orthorhombic WMoRhPt (space group #47) by r2SCAN → occupation n_5d per Pt atom 8.7, Pt 5d-band center vs. E_F (occupied states) -4.60 eV
hexagonal VNiAs (space group #189) by r2SCAN → occupation n_4p per As atom 3.9, As 4p-band center vs. E_F (occupied states) -5.18 eV
orthorhombic Ba3CaGe2 (space group #72) by r2SCAN → occupation n_5p per Ba atom 6.0, VBM-referenced center of mass of the occupied Ba 5p partial DOS -14.20 eV, occupation n_4s per Ge atom 1.7, VBM-referenced center of mass of the occupied Ge 4s partial DOS -7.26 eV, occupation n_4p per Ge atom 4.4, VBM-referenced center of mass of the occupied Ge 4p partial DOS -1.04 eV
triclinic Ag6CuF12 (space group #2) by r²SCAN+U → occupation n_4d per Ag atom 9.5, VBM-referenced center of mass of the occupied Ag 4d partial DOS -2.23 eV, occupation n_3d per Cu atom 9.0, VBM-referenced center of mass of the occupied Cu 3d partial DOS -3.66 eV, occupation n_2p per F atom 5.7, VBM-referenced center of mass of the occupied F 2p partial DOS -4.01 eV
hexagonal Tb5Si3B (space group #193) by r2SCAN → occupation n_5d per Tb atom 2.1, Tb 5d-band center vs. E_F (occupied states) -2.05 eV, occupation n_3p per Si atom 3.1, Si 3p-band center vs. E_F (occupied states) -1.80 eV, occupation n_2p per B atom 2.2, B 2p-band center vs. E_F (occupied states) -1.24 eV
C9H7CrNO3 (space group P-1) by r²SCAN+rVV10 → occupation n_2p per N atom 4.1, VBM-referenced center of mass of the occupied N 2p partial DOS -6.09 eV, occupation n_1s per H atom 0.6, VBM-referenced center of mass of the occupied H 1s partial DOS -7.19 eV, occupation n_3d per Cr atom 5.3, VBM-referenced center of mass of the occupied Cr 3d partial DOS -1.40 eV
monoclinic Fe3O2(PO4)2 (space group #14) by r²SCAN+U → occupation n_3d per Fe atom 5.6, VBM-referenced center of mass of the occupied Fe 3d partial DOS -5.44 eV, occupation n_3p per P atom 1.0, VBM-referenced center of mass of the occupied P 3p partial DOS -5.16 eV, occupation n_2p per O atom 5.1, VBM-referenced center of mass of the occupied O 2p partial DOS -2.82 eV
SrAt2·2H2O (space group C2/c) by r2SCAN → occupation n_2p per O atom 5.0, VBM-referenced center of mass of the occupied O 2p partial DOS -6.64 eV, occupation n_1s per H atom 0.4, VBM-referenced center of mass of the occupied H 1s partial DOS -9.06 eV, occupation n_6p per At atom 5.7, VBM-referenced center of mass of the occupied At 6p partial DOS -1.56 eV
monoclinic C10H6N4O4S2 (space group #14) by r²SCAN+rVV10 → occupation n_2p per C atom 2.6, VBM-referenced center of mass of the occupied C 2p partial DOS -5.79 eV, occupation n_1s per H atom 0.7, VBM-referenced center of mass of the occupied H 1s partial DOS -6.70 eV, occupation n_2p per O atom 4.4, VBM-referenced center of mass of the occupied O 2p partial DOS -4.22 eV
triclinic Hg6As2Br2Cl (space group #2) by r²SCAN+rVV10 → occupation n_5d per Hg atom 9.9, Hg 5d-band center vs. E_F (occupied states) -6.97 eV, occupation n_4s per As atom 1.9, As 4s-band center vs. E_F (occupied states) -11.05 eV, occupation n_4p per As atom 3.7, As 4p-band center vs. E_F (occupied states) -3.40 eV
monoclinic ZrNbTe3 (space group #12) by r²SCAN+rVV10 → occupation n_4d per Zr atom 3.1, Zr 4d-band center vs. E_F (occupied states) -3.02 eV, occupation n_4d per Nb atom 4.4, Nb 4d-band center vs. E_F (occupied states) -2.28 eV, occupation n_5s per Te atom 1.7, Te 5s-band center vs. E_F (occupied states) -11.94 eV
V6MnSi (space group Pm-3) by r2SCAN → occupation n_3d per V atom 4.0, V 3d-band center vs. E_F (occupied states) -1.75 eV, occupation n_3d per Mn atom 5.8, Mn 3d-band center vs. E_F (occupied states) -2.38 eV, occupation n_3p per Si atom 3.2, Si 3p-band center vs. E_F (occupied states) -3.84 eV